Computed values

1. Ca$_3$GeO$_4$Cl$_2$ (#62): r2SCAN m$_e$* (DOS) 0.46 m_0, effective density of states for electrons at T = 300 K 7.9e+18 per cm³, energy of the next conduction band above the lowest one 0.90 eV, m$_h$* 2.4 m_0, m$_h$* (DOS) 2.2 m_0, effective valence band density of states (300 K) 8.4e+19 per cm³
2. C2H3BF4LiN (P21/c): r2SCAN+rVV10 H a-axis RMS displacement at 298 K 0.316 Å, square root of the b-axis mean-square displacement of H at 298 K 0.302 Å, u$_{rms}$ of H along c at 298 K 0.320 Å, F a-axis RMS displacement at 298 K 0.210 Å, square root of the b-axis mean-square displacement of F at 298 K 0.226 Å, u$_{rms}$ of F along c at 298 K 0.212 Å